Calculated properties

Q: What does r2SCAN+rVV10 give for tungsten sulfoselenide (R3m)?
A: The energy of formation is -0.76 eV per atom.